First-principles data

- wolframite-type manganese molybdate (P2/c): r2SCAN mean distance from Mn to its 6 nearest neighbours 2.133 Å